DFT results

r²SCAN predicts that Sc5MnCo6 (space group Immm) has a bare plasma frequency ω$_{pl}$ of 3.56 eV, a v$_F$,rms of 4.17 ×10⁵ m/s, a ρλ of 16.9 ×10⁻¹⁶ Ω m², a min. plasma freq. of 3.18 eV, a ħω_p (max) of 3.75 eV and a ρλ product along the best axis of 15.3 ×10⁻¹⁶ Ω m².
r²SCAN+rVV10 gives Zn substituting for Pd (site 1 of 2) in Co3PtPd2 (space group P3m1) (12.5% Zn) a DOS within ~0.4 eV of E$_F$ of 0.838 states/eV per atom, a degree of spin polarisation around E$_F$ of -63.95 %, a net spin magnetic moment per cell of 25.57 μ_B and a maximum spin magnetic moment on a single atom of 2.118 μ_B.